DFT results

Formula, Symmetry, Functional, Result
GaGeH3CO3, P-1, r2SCAN+D4, unit-cell volume (Z = 2) 222.5 Å³
Ba2CaTaO6, C2/m, r2SCAN+D3(BJ)-ATM, unit-cell volume 305.1 Å³; number of formula units Z 2; volume per atom 15.25 Å³
Nb2Mo2CAs3, #156, PET-MAD-S 1.6 (machine-learned potential), unit-cell volume (Z = 1) 121.4 Å³; volume per atom 15.18 Å³
Ru3CuAl2, #164, PET-OMat-S (machine-learned potential), unit-cell volume 80.01 Å³; number of atoms in the cell 6; volume per atom 13.33 Å³
KMoF4, #71, DFT (PBE), unit-cell volume 413.0 Å³; number of formula units Z 4
LaYNi4Sn2, P-6m2, PET-OMat-S (machine-learned potential), unit-cell volume (8 atoms) 150.1 Å³; volume per atom 18.77 Å³
K4BaP2S8, #72, r2SCAN+rVV10, unit-cell volume 1585 Å³; number of formula units Z 4
Ag2GaAlS4, #82, DFT (r2SCAN), unit-cell volume 341.9 Å³; number of formula units Z 2
WTiO4, #119, PET-OMAD-S (machine-learned potential), unit-cell volume 131.3 Å³; number of formula units Z 2
BaAgSn3, #107, PBEsol+U, unit-cell volume 280.0 Å³; number of atoms in the cell 10
CoPtCu4, #164, PET-OMat-S (machine-learned potential), unit-cell volume (6 atoms) 75.15 Å³; volume per atom 12.53 Å³
GeS2, #180, r2SCAN+rVV10, unit-cell volume 258.9 Å³; number of atoms in the cell 9
TiCo, P-6m2, DFT (PBEsol), unit-cell volume 26.00 Å³; number of formula units Z 1
V3Al, #194, DFT (PBEsol), unit-cell volume (8 atoms) 109.7 Å³
CdAlCl4, #2, r2SCAN+rVV10, unit-cell volume (12 atoms) 320.2 Å³; volume per atom 26.68 Å³
Be3CuS4, #215, DFT (PBEsol), unit-cell volume 118.9 Å³; number of atoms in the cell 8